First-principles data

Q: What does r2SCAN give for Pb2NdAl3O8 in Pn-3m?
A: The electronic permittivity is 3.63, the ionic permittivity is 10.2, the refractive index is 1.91, the birefringence is 0.000, the reflectance below the gap is 0.097 and the electronic polarisability is 24.3 Å³ per formula unit.

Task: estimate the r2SCAN+U and HSE06 result for FeScO3 in P63/mmc.
Answer: electronic permittivity 4.68, ionic permittivity 19.8, refractive index 2.16, birefringence 0.027, reflectance below the gap 0.135 and electronic polarisability 7.42 Å³ per formula unit

Task: estimate the r2SCAN and HSE06 result for Y3RuO6 in R-3.
Answer: electronic permittivity 4.61, ionic permittivity 10.6, refractive index 2.15, birefringence 0.148, reflectance below the gap 0.133 and electronic polarisability 17.0 Å³ per formula unit

Q: What does r2SCANh give for Na3AgSn2O6 in C2/m?
A: The electronic permittivity is 3.58, the lowest optical vibration at Γ is 59 cm⁻¹ and the highest vibration at Γ, with the longitudinal shift is 607 cm⁻¹.

Task: estimate the HSE06 result for Ba5Nb4O15 in P-3m1.
Answer: electronic permittivity 4.38, refractive index 2.09, birefringence 0.121, reflectance below the gap 0.125 and electronic polarisability 43.7 Å³ per formula unit

Q: What does r2SCAN and r2SCAN+rVV10 give for vanadyl phosphate in C2/m?
A: The electronic permittivity is 3.98, the ionic permittivity is 7.69, the refractive index is 2.00, the birefringence is 0.432, the reflectance below the gap is 0.111 and the electronic polarisability is 9.55 Å³ per formula unit.

Q: What does HSE06 give for KCa2(HPO4)(H2PO4)3·2H2O in P1?
A: The electronic permittivity is 2.33, the refractive index is 1.53, the birefringence is 0.022, the reflectance below the gap is 0.043 and the electronic polarisability is 27.9 Å³ per formula unit.
When H7KCa2(PO4)4(H2O)2 (phase not stated) is measured, the refractive index is 1.545 (at 589 nm, greatest principal value).

Q: What does HSE06 give for C6H4Cu2N4S2 in P21/c?
A: The electronic permittivity is 3.57, the refractive index is 1.89, the birefringence is 0.400, the reflectance below the gap is 0.095 and the electronic polarisability is 25.3 Å³ per formula unit.